[r²SCAN] lithium iron nitride (Ibam, #72): F_vib(50 K) = 76 meV atom⁻¹, F_vib(100 K) = 76 meV atom⁻¹, F_vib(200 K) = 71 meV atom⁻¹, F_vib(298 K) = 60 meV atom⁻¹, F_vib(600 K) = -9 meV atom⁻¹, F_vib(1000 K) = -154 meV atom⁻¹
[r²SCAN] Ti3RuPd4 (P4/mmm, #123): bulk resistivity times mean free path along the axis where the product is largest = 26.8 ×10⁻¹⁶ Ω m²
[r²SCAN+rVV10] C4H6DyFO6 (C2/m, #12), (001)-oriented surface, a half-occupied layer of F termination above 2 H, from the bulk band edges (remark: 4f levels left out): surface electron affinity = 2.58 eV
[HSE06+D3(BJ)] ZnN6 (P21/c, #14), +1.5% (100) biaxial strain, out-of-plane dimension fixed: computed Eg^dir = 5.337 eV
[r²SCAN] Sr2CoH5 (I4mm): VB1–VB2 splitting = 1.27 eV
[r²SCAN] SrAu3Ge (P4/nmm, #129): shear modulus G = 23.3 GPa, elastic modulus (E) = 63.8 GPa, Poisson coefficient = 0.37, volumetric mass density = 11.3 g/cc, bulk modulus = 77.3 GPa, universal anisotropy = 1.2
[MACE-MPA-0 (machine-learned potential)] MnCo3Ga2 (P-3m1, #164), +1.2% axial strain in the [1-100] direction: cell volume per atom = 12.0 Å³/atom
[HSE12s] cubic BaMoO3, +1% axial strain in the [001] direction: density of states within about 0.2 eV of the Fermi energy = 0.328 states/eV per atom, strain-induced change in total energy = -0.242 meV atom⁻¹, uniaxial normal stress (compression negative) = 0.460 GPa
[r²SCAN+rVV10] ThSbSe (P4/nmm, #129), 121Sb Mössbauer spectroscopy: Sb Mössbauer shift δ (w.r.t. InSb) = -0.52 mm/s, quadrupole coupling eQV_zz at the Sb site = 11.81 mm/s, principal component of the electric field gradient at the antimony site = -26.9 ×10²¹ V/m², electric field gradient asymmetry η at the antimony nucleus = 0.00
[r²SCAN + SOC] TiFeCo2Ir2Ga2 (P-4m2, #115): orbital moment μL of Ti for spins parallel to the c axis = -0.006 μB, orbital moment μL of Ir for spins parallel to the c axis = 0.009 μB
[r²SCAN] ytterbium nickel borocarbide (I4/mmm, #139): ε2^inter(0.5 eV) = 67, ε2^inter(0.75 eV) = 54, ε2^inter(1 eV) = 34, ε2^inter(1.25 eV) = 27, ε2^inter(1.5 eV) = 25, ε2^inter(2 eV) = 19
[r²SCAN+U+rVV10] Ag5CrBr8 (Cmmm, #65): energy above the hull (EAH) = 27 meV atom⁻¹, volumetric mass density = 5.62 g/cc